## full-Heusler Co₂FeAl, (001) biaxial strain, ε = -2%
HSE06 hybrid DFT results
frequency of the lowest Γ-point optical mode (negative values denote imaginary frequencies): 239.9 cm^-1